Computed values

amorphous Mg24.5Si17O58.5 / a learned potential / mass per unit volume: 2.729 g cm⁻³ / number density: 81.805 atoms/nm³ / mean cation co-ordination number: 4.516
CrGa4Ge (C2/m) / DFT-r2SCAN / theoretical density: 6.05 g cm⁻³ / formation energy with respect to competing phases: 80 meV/atom / cohesive energy: 3.13 eV/atom / electronic DOS g(EF): 0.15 per eV per atom
Al3(As4O6)(AsO4)3 (P-43n) / DFT-r2SCAN / theoretical density: 3.63 g cm⁻³ / formation energy with respect to competing phases: 21 meV/atom / cohesive energy: 4.76 eV/atom
amorphous GeAsTeSe (atomic ratio Ge:As:Te:Se = 34:30:22:14) / r²SCAN+rVV10 (remark: a learned potential made the glass) / density (d): 5.092 g cm⁻³ / Young modulus: 30.757 GPa / mean coordination number (MCN): 2.993 / mean bond distance: 2.537 Å / per-atom formation energy: 0.028 eV/atom
Ti4Co16CuNi3 (P-43m) / DFT-PBEsol / theoretical density: 8.328 g cm⁻³ / average nearest-neighbor distance: 2.414 Å / a: 6.495 Å / mean separation ⟨d⟩ between copper and its 16 closest neighbors: 2.736 Å / mean separation ⟨d⟩ between nickel and its 16 closest neighbors: 2.717 Å
CaAl2O4 (P63) / DFT-r2SCAN / theoretical density: 2.94 g cm⁻³ / formation energy with respect to competing phases: 20 meV/atom / cohesive energy: 6.25 eV/atom; vs experiment: CaAl2O4 (orthorhombic): density = 2.98 g/cm³ (single crystal)
Al3O4 (P1) / DFT-r2SCAN / theoretical density: 3.63 g cm⁻³ / formation energy with respect to competing phases: 70 meV/atom / cohesive energy: 6.24 eV/atom / electronic DOS g(EF): 0.04 per eV per atom
amorphous CoNbSiB (atomic ratio Co:Nb:Si:B = 58:16:16:10) / DFT-r2SCAN (remark: a learned potential made the glass) / mass per unit volume: 7.90 g cm⁻³
Ca11Bi2O11 (I4/mmm) / rev-vdW-DF2 / theoretical density: 4.67 g cm⁻³ / formation energy with respect to competing phases: 54 meV/atom / electronic DOS g(EF): 0.07 per eV per atom
CrHf3N5 (C2/m) / DFT-r2SCAN / theoretical density: 10.81 g cm⁻³ / formation energy with respect to competing phases: 43 meV/atom / cohesive energy: 6.77 eV/atom
W4Fe2Ge (I4/mmm) / DFT-r2SCAN / theoretical density: 14.94 g cm⁻³ / formation energy with respect to competing phases: 297 meV/atom / cohesive energy: 6.17 eV/atom / electronic DOS g(EF): 0.67 per eV per atom
GaMo4S8 (F-43m) / DFT-r2SCAN / theoretical density: 5.03 g cm⁻³ / formation energy with respect to competing phases: -10 meV/atom / cohesive energy: 4.69 eV/atom
amorphous SiSbTeSe (atomic ratio Si:Sb:Te:Se = 8:59:28:5) / r²SCAN+rVV10 (remark: a learned potential made the glass) / mass per unit volume: 5.68 g cm⁻³
Sc3AgGa12 (P4/mmm) / DFT-r2SCAN (remark: elastically unstable) / theoretical density: 6.56 g cm⁻³
CaHf2ZrN4 (P2/m) / DFT-r2SCAN / theoretical density: 9.23 g cm⁻³ / formation energy with respect to competing phases: 29 meV/atom / cohesive energy: 6.82 eV/atom / electronic DOS g(EF): 0.20 per eV per atom
Zr2AuIn2 (I41/amd) / DFT-r2SCAN / theoretical density: 8.92 g cm⁻³ / formation energy with respect to competing phases: 86 meV/atom / cohesive energy: 4.38 eV/atom / electronic DOS g(EF): 0.39 per eV per atom
Pd5Al6 (P-3m1) / DFT-r2SCAN / theoretical density: 6.97 g cm⁻³ / formation energy with respect to competing phases: 34 meV/atom / cohesive energy: 4.66 eV/atom / electronic DOS g(EF): 0.29 per eV per atom
Fe6Sn2N (I4/mmm) / DFT-r2SCAN / theoretical density: 8.43 g cm⁻³ / formation energy with respect to competing phases: 139 meV/atom / cohesive energy: 4.27 eV/atom / electronic DOS g(EF): 0.50 per eV per atom
Hg6Zn4Se2TeS7 (Pm) / DFT-r2SCAN / theoretical density: 6.597 g cm⁻³ / average nearest-neighbor distance: 2.461 Å / a: 7.101 Å / cell length b: 4.084 Å / c: 17.31 Å / ∠(a, c) of the conventional cell: 97.92 deg
CrNiSi (Pnma) / DFT-r2SCAN / theoretical density: 6.25 g cm⁻³
TiP2O6F2 (P-3m1) / r²SCAN+rVV10 / theoretical density: 2.95 g cm⁻³
Cu2MnN2 (R-3m) / DFT-r2SCAN / theoretical density: 6.63 g cm⁻³ / formation energy with respect to competing phases: 363 meV/atom / cohesive energy: 3.99 eV/atom / electronic DOS g(EF): 0.43 per eV per atom
PuMoB4 (Pbam) / DFT-r2SCAN / theoretical density: 9.91 g cm⁻³
BaSr3Ca4Sb4 (Amm2) / DFT-r2SCAN / theoretical density: 4.088 g cm⁻³ / average nearest-neighbor distance: 3.368 Å / a: 6.966 Å / cell length b: 6.967 Å / c: 17.53 Å / mean separation ⟨d⟩ between strontium and its 13 closest neighbors: 3.917 Å